First-principles data

According to DFT-r2SCAN, NbO<sub>5</sub>Sb [C2/c, no. 15] has a wavenumber ν̃ of the most intense IR line of 725 cm^-1, an intensity of the strongest IR band of 3171 km/mol, a summed IR intensity ΣI_IR of 10134 km/mol and a highest infrared-active longitudinal optical mode frequency of 981 cm^-1.
According to HSE06 + spin-orbit coupling, conduction electrons in BCs<sub>3</sub>P<sub>2</sub> [C2/c, no. 15] has a peak relaxation-time-normalized power factor at room temperature of 11 ×10¹⁰ W/(m K² s), a peak relaxation-time-normalized power factor at 600 K of 28 ×10¹⁰ W/(m K² s) and a peak relaxation-time-normalized power factor at 900 K of 37 ×10¹⁰ W/(m K² s).